Simulation summary

formula, theory, result
"Cmcm NbB(010) on Pbam Ca2SnO4(010), fit 4", r2SCAN+rVV10, shortest nearest-neighbour distance across the interface 1.94 Å; interface dipole potential step ΔV -0.237 eV
film of LuMg (100) on GeAsSe (001), r2SCAN+rVV10, shortest nearest-neighbour distance across the interface 2.60 Å; interface dipole potential step ΔV -2.00 eV
film of Au (100) on BaO (100), r2SCAN+rVV10, shortest nearest-neighbour distance across the interface 3.05 Å; interface dipole potential step ΔV 2.10 eV
"film of Nb (110) on BaZnOS (110), lattice match 3", r2SCAN+rVV10, shortest nearest-neighbour distance across the interface 2.05 Å; interface dipole potential step ΔV 1.58 eV
film of Au (100) on CaZrO3 (010), r2SCAN+rVV10, shortest nearest-neighbour distance across the interface 2.33 Å; interface dipole potential step ΔV 1.06 eV
film of PtTe2 (0001) on WSe2 (0001), r2SCAN+rVV10, shortest nearest-neighbour distance across the interface 3.63 Å; interface dipole potential step ΔV 0.0165 eV
film of TiW (100) [bcc (100)] on PtS (101), r2SCAN+rVV10, shortest nearest-neighbour distance across the interface 2.36 Å; interface dipole potential step ΔV -1.51 eV
Fm-3m InTe(100) on Pa-3 MgTe2(100), r2SCAN+rVV10, shortest nearest-neighbour distance across the interface 3.01 Å; interface dipole potential step ΔV -0.18 eV
film of Cr (100) on BaCl2 (100), r2SCAN+rVV10, shortest nearest-neighbour distance across the interface 2.46 Å; interface dipole potential step ΔV 0.38 eV
film of Si2N2O (100) on BaCu2O2 (100), r2SCAN+rVV10, shortest nearest-neighbour distance across the interface 1.95 Å
film of VB2 (10-12) on TaN (11-20) (P-62m), r2SCAN+rVV10, shortest nearest-neighbour distance across the interface 1.56 Å
R-3c Zr3O(0001) on P3121 Se(10-10), r2SCAN+rVV10, shortest nearest-neighbour distance across the interface 2.59 Å; interface dipole potential step ΔV -0.55 eV
film of Ir (111) on Si2CN4 (100), r2SCAN+rVV10, shortest nearest-neighbour distance across the interface 2.03 Å; interface dipole potential step ΔV 0.12 eV
P63/mmc NbSe2(0001) on P63/mmc Pt2Si3(0001), r2SCAN+rVV10, shortest nearest-neighbour distance across the interface 2.50 Å; contact potential difference Φ(NbSe2) − Φ(Pt2Si3) 1.37 eV
film of MgAg (100) on SrGa2Te4 (010), r2SCAN+rVV10, shortest nearest-neighbour distance across the interface 2.79 Å; interface dipole potential step ΔV 0.93 eV
film of TiSi2 (010) (Fddd) on Sb2Te3 (0001), r2SCAN+rVV10, shortest nearest-neighbour distance across the interface 2.79 Å; interface dipole potential step ΔV -0.0881 eV